When MgZn7O8 (Cm) is calculated with r2SCAN, the shortest distance from O to its first shell of neighbours is 1.959 Å and the longest distance from O to its first shell of neighbours is 1.989 Å.